Calculated properties

Mg5Rh6As (#71) by r2SCAN meta-GGA → resistivity × MFP, worst axis 18.2 ×10⁻¹⁶ Ω m²
HfSnSe4 (#12) by r2SCAN+rVV10 → resistivity × MFP, worst axis 284 ×10⁻¹⁶ Ω m²
Y2Ni (#62) by r2SCAN meta-GGA → resistivity × MFP, worst axis 31.7 ×10⁻¹⁶ Ω m²
YNi9Zn2 (#166) by r2SCAN meta-GGA → resistivity × MFP, worst axis 17.0 ×10⁻¹⁶ Ω m², transport spin polarization 26 %
ordered SrAu3Sn0.5Si0.5 (#59) by r2SCAN meta-GGA → resistivity × MFP, worst axis 28.2 ×10⁻¹⁶ Ω m²
Cu3NiS4 (#121) by r2SCAN meta-GGA → resistivity × MFP, worst axis 15.0 ×10⁻¹⁶ Ω m², transport spin polarization 57 %
Ti2VSbN (Cmcm) by r2SCAN meta-GGA → resistivity × MFP, worst axis 43.1 ×10⁻¹⁶ Ω m²
ScPt2In2 (#59) by r2SCAN meta-GGA → resistivity × MFP, worst axis 27.2 ×10⁻¹⁶ Ω m²
CrTh2N3 (#71) by r2SCAN meta-GGA → resistivity × MFP, worst axis 292 ×10⁻¹⁶ Ω m²
Ti5Sn2Sb (#55) by r2SCAN meta-GGA → resistivity × MFP, worst axis 28.6 ×10⁻¹⁶ Ω m², transport spin polarization 21 %
TiNiAl2 (#123) by r2SCAN meta-GGA → resistivity × MFP, worst axis 13.7 ×10⁻¹⁶ Ω m²
Sc3Au4Ga2 (#12) by r2SCAN meta-GGA → resistivity × MFP, worst axis 24.0 ×10⁻¹⁶ Ω m²